First-principles data

crystal	space group	functional	result
Br2 Ca1 Cl2 Cs1 Rb1	I4mm	PET-MAD-S 1.6 (machine-learned potential)	volume of the conventional unit cell 512.7 Å³; number of formula units Z 2
Cd2 K1 O3 Rb1	R-3m	DFT (PBE)	unit cell volume (hexagonal axes, Z = 3) 628.4 Å³; volume per atom 29.92 Å³
S1 Te1 Ti6	Pm	DFT (PBEsol)	unit-cell volume 390.5 Å³; number of atoms in the cell 24; volume per atom 16.27 Å³
anti-Ruddlesden-Popper Sr4Sb2O	I4/mmm	MACE-MPA-0 (machine-learned potential)	unit cell volume (Z = 2) 433.5 Å³